DFT results

With DFT (LDA), we obtain for trigonal ordered Cd₀.₆₂₅Hg₀.₃₇₅S (P3m1) (under biaxial strain of -1% in the (0001) plane) (remark: doubtful: the gap is so narrow that the bands may be crossed or inverted) a calculated min. direct gap of 0.127 eV.
With DFT (r2SCAN), we obtain for monoclinic TiWN₃ (C2/m) a ρ of 8.29 g/cm³, a cohesive energy of the solid of 6.38 eV atom⁻¹ and a D(E_F) of 0.25 per eV per atom.